LaMgPd [P-62m]
functional: r²SCAN
ZPE-induced relative change in equilibrium volume: 0.39 % of volume
V(300 K): 24.39 Å³ per atom
density at room temperature: 6.12 g/cm³
bulk modulus without zero-point or thermal effects: 62 GPa
bulk modulus at 0 K: 61 GPa
bulk modulus at room temperature: 59 GPa